First-principles data

Calculations on NbPd [P4/nmm, no. 129] with HSE12+SOC yield a N(E) within ~0.4 eV of EF of 0.527 states/eV per atom.

With HSE06 hybrid DFT, we obtain for neutral Cu_Co in Ag3CuCo2Sn2 [R-3m, no. 166] (32-atom cell) a N(E) within ~0.4 eV of EF of 0.239 states/eV per atom and a spin polarization near the Fermi level of -17.33 %.

With HSE06 hybrid DFT, we obtain for VFeAs2 [Pmc2_1, no. 26] (spins up-up-down-down) a N(E) within ~0.4 eV of EF of 0.289 states/eV per atom and a largest on-site spin moment of 2.596 μ_B.

Calculations on Hf3ScTi4As4 [I4mm, no. 107] (on the lattice of Hf3ScTi4P4) with HSE06 hybrid DFT yield a N(E) within ~0.4 eV of EF of 0.394 states/eV per atom.

Calculations on Hf3ZrSe3Te5 [P3m1] (at 1 GPa) with r2SCAN+rVV10 yield a N(E) within ~0.4 eV of EF of 0.202 states/eV per atom.

Calculations on Li_Ni in trinickel silicide [Pm-3m, no. 221] (1 in 24) with r2SCAN-L yield a N(E) within ~0.4 eV of EF of 0.547 states/eV per atom.

Calculations on AgGa5 [I4/mcm, no. 140] with HSE06 hybrid DFT yield a N(E) within ~0.4 eV of EF of 0.283 states/eV per atom.

With DFT (PBEsol), we obtain for Ta15Ru [Pm-3m, no. 221] a N(E) within ~0.4 eV of EF of 1.150 states/eV per atom.